[r2SCAN meta-GGA] LiHoP4O12 (C2/c): elastic tensor component C46 = 4.3 GPa
[r2SCAN meta-GGA] Ir5 Pd1 (Cmmm): Fermi-level DOS projected onto Ir 5d orbitals (per eV per Ir atom) = 1.12, Fermi-level DOS projected onto Pd 4d orbitals (per eV per Pd atom) = 0.66
[HSE06, as a correction to r2SCAN+rVV10] Ba1 Mg1 O8 Si2 Sr2 (P-3m1), (01-11) facet (remark: about 2.4 eV more on a face of like energy): surface HSE06 ionization potential = 4.81 eV, surface electron affinity χ calculated with HSE06 = -1.94 eV
[r2SCAN meta-GGA] Ag1 Ca1 Cu1 (P4/nmm), cell parameters taken from CaMgCu: near-Fermi-level density of states (DOS, window half-width ≈ 0.2 eV) = 0.421 states/eV per atom, Drude plasma energy ħω_p averaged over directions = 4.330 eV, bare in-plane plasma frequency ω_p,ab = 4.946 eV, unscreened plasma frequency along c = 2.707 eV, directionally averaged resistivity–mean free path product = 19.50 10⁻¹⁶ Ω m², product of resistivity and electron mean free path in the ab plane = 15.35 10⁻¹⁶ Ω m²
[r2SCAN meta-GGA] As2 Ga5 N3 (R3m), -1% equibiaxial strain in (10-10) (remark: without LO-TO splitting): ω_max(Γ) = 656 cm-1
[r2SCAN meta-GGA] ordered Mg0.25Zn0.75Ni (P4/mmm): ε_2 at 3 eV excluding the intraband (Drude) term = 6.9, ε_2 at 5 eV excluding the intraband (Drude) term = 6.1
[r2SCAN meta-GGA] C4 Ga1 Ti6 (Cmcm): unscreened plasma energy of the conduction electrons = 3.15 eV, minimum unscreened plasma energy over polarizations = 2.35 eV, lowest plasmon energy = 20.79 eV, opaque-surface solar absorptance α_sol = 50 %, fraction of daylight transmitted by a 10-nm-thick film = 25 %, width of the photon-energy range with hyperbolic dispersion = 0.00 eV
[r2SCAN with HSE06's shift] amorphous 64.9TiO2·21.6La2O3·13.5Nb2O5 (remark: a learned potential made the glass): computed E_Tauc = 4.288 eV, refractive index (633 nm) = 2.197
[HSE06 hybrid DFT] F6 Na1 Pd1 Rb1 (P312): computed E_g (direct) = 4.71 eV, bandgap calculated with spin–orbit coupling (SOC) = 4.64 eV
[r2SCAN with HSE06 band edges] kyanite (Al2SiO5) (P-1), Al self-interstitial, Δμ at the growth limit of lowest defect ΔH_f (remark: further charges may be stable): midgap formation energy = 3.74 eV
[r2SCAN meta-GGA] Rh2 Sn1 V1 (I4/mmm), (001) facet, outermost layer a half layer of Rh, subsurface VSn: work function φ = 4.2 eV
[r2SCAN meta-GGA] HfCuSn2 (P4/nmm): density of states at the Fermi energy = 0.47 per eV per atom
[r2SCAN+rVV10 with HSE06 band edges] film of LaSF(001) [P4/nmm] on CoAsS(010) [Pca2_1]: valence band step from CoAsS to LaSF = -1.61 eV, conduction band step from CoAsS to LaSF = -1.04 eV
[r2SCAN meta-GGA] As4 Rh4 Ti2 Zr1 (Pm): ρλ along the worst axis = 47.8 ×10⁻¹⁶ Ω m²
[r2SCAN meta-GGA] Cr5P3 (P63/mcm): ρλ along the worst axis = 28.4 ×10⁻¹⁶ Ω m²
[HSE06 with r2SCAN's spin-orbit shift] 2D heterostructure CdPSe3/GaS: computed energy gap of GaS = 3.30 eV, computed energy gap of CdPSe3 = 2.37 eV